Computed values

HoSbBr₆ [C2, no. 5] by r²SCAN+rVV10 -> CB effective mass m_n* within the layers 2.4 mₑ, electron DOS effective mass 3.6 mₑ, effective density of states in the conduction band at room temperature 1.7e+20 per cm³, energy difference between the first and second conduction bands 0.05 eV, effective mass of holes 2.0 mₑ, hole effective mass parallel to the layers 2.0 mₑ